Calculated properties

Calculations on amorphous Si70N30 at 2.320 g/cm³ with r²SCAN+rVV10 (remark: a learned potential made the glass; this method failed its lab check; its conductivities tend to be low) yield a k<sub>AF</sub> (T = 100 K) of 0.403 W/(m·K), a k<sub>AF</sub> (T = 150 K) of 0.568 W/(m·K), a k<sub>AF</sub> (T = 200 K) of 0.671 W/(m·K), a k<sub>AF</sub> (T = 250 K) of 0.736 W/(m·K), a k<sub>AF</sub> (T = 400 K) of 0.830 W/(m·K) and a k<sub>AF</sub> (T = 500 K) of 0.858 W/(m·K). Calculations on a-Si<sub>62</sub>N<sub>38</sub> (ρ = 2.305 g/cm³) with r²SCAN+rVV10 (remark: a learned potential made the glass; this method failed its lab check; its conductivities tend to be low) yield a k<sub>AF</sub> (T = 600 K) of 0.941 W/(m·K). Calculations on a-Se<sub>21</sub>Te<sub>79</sub> with r²SCAN+rVV10 (remark: a learned potential made the glass; this method failed its lab check; its conductivities tend to be low) yield a k<sub>AF</sub> (T = 600 K) of 0.150 W/(m·K). With r²SCAN+rVV10, we obtain for amorphous 42.9Al<sub>2</sub>O<sub>3</sub>-47.1MgO-10SiO<sub>2</sub> (mol%) (remark: a learned potential made the glass; this method failed its lab check; its conductivities tend to be low) a k<sub>AF</sub> (T = 600 K) of 1.72 W/(m·K).